formula & symmetry & functional & result & measured \\
\hline
Br7 Cs4 U1 & C2/m & HSE06 & sizes of the largest moments within atomic spheres (U) 2.76 μB & - \\
Hf1 O6 V2 & C2/m & HSE06 & sizes of the largest moments within atomic spheres (V) 0.73 μB & - \\
Ba1 Cu1 O7 P2 & P-1 & HSE06 & sizes of the largest moments within atomic spheres (Cu) 0.79 μB & - \\
Ba2 Ce1 Mo1 O6 & I4/m & HSE06 & sizes of the largest moments within atomic spheres (Mo) 1.03 μB & - \\
Cs2Cu2NbTe4 & C222 & HSE06 & sizes of the largest moments within atomic spheres (Nb) 0.66 μB & - \\
F3 Mn1 & Pm-3m & HSE06 & sizes of the largest moments within atomic spheres (Mn) 3.48 μB & F3 Mn1 (monoclinic, C2/c): ordered moment = 4 μB (for Mn, 4.2 K) \\
Co1 Ge2 Rh1 Sr1 & I-4m2 & HSE06 & sizes of the largest moments within atomic spheres (Co) 1.65 μB & - \\
F5 Mn6 O7 & Cm & HSE06 & sizes of the largest moments within atomic spheres (Mn) 3.34 μB & - \\
I6 Mn1 V1 & C2/m & HSE06 & sizes of the largest moments within atomic spheres (Mn) 4.40 μB; sizes of the largest moments within atomic spheres (V) 1.98 μB; sizes of the largest moments within atomic spheres (I) 0.10 μB & - \\
K1 O4 Rb2 Ru1 & C2 & HSE06 & sizes of the largest moments within atomic spheres (Ru) 0.49 μB & - \\
NaLi2CeI6 & R3 & HSE06 & sizes of the largest moments within atomic spheres (Ce) 1.01 μB & - \\
Br4 K2 Np1 O2 & C2/m & HSE06 & sizes of the largest moments within atomic spheres (Np) 0.81 μB & - \\
F6 Fr2 Ir1 & I4/mmm & HSE06 & sizes of the largest moments within atomic spheres (Ir) 0.54 μB & - \\
F6 Ir1 K1 Ni1 & Imma & HSE06 & sizes of the largest moments within atomic spheres (Ni) 1.74 μB & - \\
Cd1 F6 V1 & P-1 & HSE06 & sizes of the largest moments within atomic spheres (V) 0.78 μB & - \\
C1 Co2 Ge1 Sn1 Y2 & Cm & HSE06 & sizes of the largest moments within atomic spheres (Co) 1.50 μB & - \\
Br4 Pb1 V1 & C2/m & HSE06 & sizes of the largest moments within atomic spheres (V) 2.62 μB & - \\
Ag1 Cs1 F6 Na1 & C2 & HSE06 & sizes of the largest moments within atomic spheres (Ag) 0.38 μB; sizes of the largest moments within atomic spheres (F) 0.24 μB & - \\
La1 Mn4 O10 Sr3 & Pm & HSE06 & sizes of the largest moments within atomic spheres (Mn) 3.52 μB & - \\
NaSrMnBr5 & C2/c & HSE06 & sizes of the largest moments within atomic spheres (Mn) 4.43 μB & - \\
FeThBr6 & C2/c & HSE06 & sizes of the largest moments within atomic spheres (Fe) 3.65 μB & - \\
Mg2 Mo1 O6 Sc1 & P1 & HSE06 & sizes of the largest moments within atomic spheres (Mo) 0.48 μB & - \\
Fe1 In3 O10 Ti2 & P2$_{1}$ & HSE06 & sizes of the largest moments within atomic spheres (Fe) 3.96 μB & - \\
C$_{26}$H$_{26}$Cu$_{2}$N$_{8}$O$_{8}$ & P-1 & HSE06 & sizes of the largest moments within atomic spheres (Cu) 0.73 μB & - \\
Ba2 Ca1 Mn1 N4 & Pbca & HSE06 & sizes of the largest moments within atomic spheres (Mn) 0.91 μB & - \\
allochalcoselite (PbCu$_{6}$O$_{2}$(SeO$_{3}$)$_{2}$Cl$_{5}$) & - & HSE06 & sizes of the largest moments within atomic spheres (Cu) 0.74 μB; sizes of the largest moments within atomic spheres (O) 0.20 μB; sizes of the largest moments within atomic spheres (Cl) 0.11 μB & - \\
Cr2SiO6 & Pnnm & HSE06 & sizes of the largest moments within atomic spheres (Cr) 1.79 μB & - \\